Calculated properties

Within r²SCAN+U, CrF6K2 in #186 is found to have a hole mass (in the ab plane) of 14 m_e.
S2Ti in #166 was studied in r²SCAN+rVV10, where its hole mass (in the ab plane) equals 0.17 m_e and its hole mass (along c) equals 5.9 m_e.
Within r²SCAN+rVV10, Rb2TcBr5F in I4mm is found to have a hole mass (in the ab plane) of 3.2 m_e and a hole mass (along c) of 3.0 m_e.
Within r²SCAN+rVV10, C8H5Cl2NO2S4 in #2 is found to have a hole mass (at 17° from c) of 1.7 m_e, a hole mass (at 2° from [110]) of 7.1 m_e and a hole mass (at 18° from [1−10]) of 8.4 m_e.